Simulation summary

formula	symmetry	theory	result
YAg2ScSe4	P2/m	r2SCAN	elastic tensor component C46 -8.5 GPa
Sc3HfIr2	Pmc21	r2SCAN	elastic tensor component C44 10.8 GPa; elastic tensor component C55 40.8 GPa; elastic tensor component C66 28.5 GPa
CaYb2O4	Pnma	r2SCAN	elastic tensor component C44 74.6 GPa; elastic tensor component C55 62.8 GPa; elastic tensor component C66 58.0 GPa
Y2Zn3Al	Cm	r2SCAN	elastic tensor component C46 8.4 GPa
ErMoO4Br	P-1	r2SCAN	elastic tensor component C24 3.3 GPa; elastic tensor component C25 -2.5 GPa; elastic tensor component C26 3.0 GPa; elastic tensor component C34 3.8 GPa; elastic tensor component C35 3.5 GPa; elastic tensor component C36 1.2 GPa
Y2GaAl	P21/m	r2SCAN	elastic tensor component C11 136 GPa; elastic tensor component C12 35.3 GPa; elastic tensor component C13 41.0 GPa; elastic tensor component C22 118 GPa; elastic tensor component C23 52.0 GPa; elastic tensor component C33 105 GPa
C16H16N4O4	P-1	r²SCAN+rVV10	elastic tensor component C44 21.5 GPa; elastic tensor component C55 28.6 GPa; elastic tensor component C66 37.0 GPa; elastic tensor component C14 23.9 GPa; elastic tensor component C15 40.0 GPa; elastic tensor component C16 44.6 GPa
YbRhB4	Pbam	r2SCAN	elastic tensor component C44 138 GPa; elastic tensor component C55 145 GPa; elastic tensor component C66 202 GPa
CaPdAuGa2	P4/nmm	r2SCAN	elastic tensor component C11 106 GPa; elastic tensor component C12 66.3 GPa; elastic tensor component C13 84.1 GPa; elastic tensor component C33 136 GPa; elastic tensor component C44 38.2 GPa; elastic tensor component C66 27.5 GPa
iron oxyfluoride (FeOF)	Pmc21	r²SCAN+U	elastic tensor component C44 31.9 GPa; elastic tensor component C55 65.1 GPa; elastic tensor component C66 65.5 GPa
InAl2CrSe6	C2/c	r2SCAN	elastic tensor component C46 9.3 GPa
KFePdO4	P2/m	r²SCAN+U	elastic tensor component C11 200 GPa; elastic tensor component C12 55.8 GPa; elastic tensor component C13 37.6 GPa; elastic tensor component C22 237 GPa; elastic tensor component C23 26.7 GPa; elastic tensor component C33 103 GPa